Calculations on zirconium-niobium metallic glass (79 at.% Zr and 21 at.% Nb) with DFT (r2SCAN) (remark: a learned potential made the glass; some cells are partly ordered) yield a states at Fermi level of 1.1 per eV per atom and a bare Sommerfeld coefficient of 3.2 ×10⁻⁴ k_B/K per atom.

Calculations on OPuSbSe2 (P4/nmm) with r²SCAN+rVV10 yield an energy above hull of 6 meV/atom, a cohesive energy of 4.63 eV/atom, a states at Fermi level of 0.60 per eV per atom, an unenhanced Sommerfeld coefficient of 7.05 mJ/(mol K²), a density of 8.03 g/cm³ and a formation energy with spin-orbit coupling of -1.680 eV/atom.

Calculations on CoCu3Ni (Imm2) with PBEsol+DMFT yield an electronic heat capacity coefficient γ of 66.95 mJ/(mol K²).

With DFT (r2SCAN), we obtain for Mg5In4 (I4/mmm) an energy above hull of 41 meV/atom, a cohesive energy of 2.11 eV/atom, a states at Fermi level of 0.41 per eV per atom, an unenhanced Sommerfeld coefficient of 8.82 mJ/(mol K²) and a density of 4.64 g/cm³.

With DFT (r2SCAN), we obtain for LaN2Rh2Sr (P-4m2) an energy above hull of 0.0 meV/atom, a cohesive energy of 5.22 eV/atom, a states at Fermi level of 0.32 per eV per atom, an unenhanced Sommerfeld coefficient of 4.62 mJ/(mol K²) and a density of 6.99 g/cm³.

Calculations on Ir2MnRu (I4/mmm) with DFT (r2SCAN) yield an energy above hull of 58 meV/atom, a cohesive energy of 6.15 eV/atom, a states at Fermi level of 0.76 per eV per atom, an unenhanced Sommerfeld coefficient of 7.20 mJ/(mol K²), a density of 16.29 g/cm³ and a formation energy with spin-orbit coupling of -0.208 eV/atom.

Calculations on a-Si33.9O62.8N3.3 with r²SCAN+rVV10 (remark: a learned potential made the glass; the cells have voids) yield a vibrational entropy at 300 K of 1.61 k_B per atom and a zero-point energy of 106 meV/atom.

Calculations on F8Na5Tl (I-4) with DFT (r2SCAN) yield an isochoric heat capacity (50 K) of 64 J/(mol K), an isochoric heat capacity (100 K) of 169 J/(mol K), an isochoric heat capacity (200 K) of 279 J/(mol K), an isochoric heat capacity (298 K) of 314 J/(mol K), an isochoric heat capacity (600 K) of 340 J/(mol K) and an isochoric heat capacity (1000 K) of 346 J/(mol K).